Computed values

intermetallic Ca2HfPt4Ga3 [P-4m2] by DFT-r2SCAN => real permittivity ε′ at 633 nm -7.4, optical dielectric constant (imaginary part, 633 nm) 16
hafnium tantalum boride Hf3TaB4 [Pm] by DFT-r2SCAN => real permittivity ε′ at 633 nm 9.9, optical dielectric constant (imaginary part, 633 nm) 15